scandium zinc aluminum silicide (Sc<sub>3</sub>ZnAl<sub>3</sub>Si<sub>2</sub>) (P-62m), (10-10) facet, 17.4 Å slab / r²SCAN / calculated band gap E<sub>g</sub>: 0.00 eV
molybdenum chromium carbide (MoCr<sub>3</sub>C<sub>2</sub>) (P-3m1) / r²SCAN / calculated band gap E<sub>g</sub>: 0.00 eV
BaPoTeO<sub>6</sub> (P312) / r²SCAN / calculated band gap E<sub>g</sub>: 3.31 eV
olivine lithium zinc bromide / HSE / calculated band gap E<sub>g</sub>: 5.15 eV
Al3NPAs (Imm2), +0.5% uniaxial strain along [010] / vdW-DF-C09 / calculated band gap E<sub>g</sub>: 0.48 eV
Ga3Mo4Se11 (P321) / HSEsol / calculated band gap E<sub>g</sub>: 1.80 eV
copper gallium sulfide (CuGa<sub>15</sub>S<sub>16</sub>) (P3m1) / HSE06+D3 / calculated band gap E<sub>g</sub>: 0.92 eV
Al<sub>2</sub>CuPS<sub>2</sub> (I-4m2) / HSE / calculated band gap E<sub>g</sub>: 2.27 eV
RhS2 (Pnma) / HSE / calculated band gap E<sub>g</sub>: 0.99 eV
strontium copper arsenide (Sr<sub>2</sub>CuAs<sub>2</sub>) (C2/m) / HSE / calculated band gap E<sub>g</sub>: 0.31 eV
strontium titanium platinum oxide (Sr<sub>2</sub>TiPtO<sub>6</sub>) (I4/m) / evGW0@r2SCAN / calculated band gap E<sub>g</sub>: 3.08 eV
K<sub>2</sub>AsH (Cmcm) / HSE / calculated band gap E<sub>g</sub>: 1.90 eV
MoWFe2As4 (Pm) / LDA / calculated band gap E<sub>g</sub>: 0.00 eV
Bi<sub>2</sub>Sr<sub>3</sub>Te<sub>2</sub>S<sub>4</sub> (R-3m) / HSE / calculated band gap E<sub>g</sub>: 1.56 eV
nickel iron ruthenium oxide (Ni<sub>2</sub>FeRuO<sub>6</sub>) (R3) / r2SCAN+U / calculated band gap E<sub>g</sub>: 1.11 eV
titanium germanide (Ti<sub>2</sub>Ge) (I4/mmm) / HSE / calculated band gap E<sub>g</sub>: 0.00 eV
francium lutetium silver iodide (Fr<sub>2</sub>LuAgI<sub>6</sub>) (Fm-3m) / r2SCAN+SOC / calculated band gap E<sub>g</sub>: 2.41 eV
C14H14N4Se4 (P-1) / HSE06+D3(BJ) / calculated band gap E<sub>g</sub>: 0.43 eV
AlB<sub>5</sub>N<sub>6</sub> (P3m1), -3.6% biaxial strain parallel to (10-10), zero out-of-plane strain / vdW-DF-cx / calculated band gap E<sub>g</sub>: 3.17 eV
brookite (titania) / B3PW91 / calculated band gap E<sub>g</sub>: 4.06 eV; vs measured: band gap 3.2 eV (brookite, direct)
nickel gallium germanide (Ni<sub>9</sub>Ga<sub>2</sub>Ge) (P-3m1) / HISS / calculated band gap E<sub>g</sub>: 0.00 eV
zinc lead iodide (ZnPb<sub>2</sub>I<sub>6</sub>) (C2/m) / HSE / calculated band gap E<sub>g</sub>: 2.59 eV
wurtzite magnesium telluride (P6<sub>3</sub>mc) / rev-vdW-DF2 / calculated band gap E<sub>g</sub>: 2.35 eV; vs measured: band gap 3.49 eV (β, wurtzite, direct)
strontium tantalum oxide (Sr<sub>4</sub>Ta<sub>2</sub>O<sub>9</sub>) (P6<sub>3</sub>/m), same cell size and shape as Ca<sub>4</sub>Ta<sub>2</sub>O<sub>9</sub> / HSE / calculated band gap E<sub>g</sub>: 6.16 eV; vs measured: unstrained Sr4Ta2O9 (cubic): band gap 4.81 eV (powder)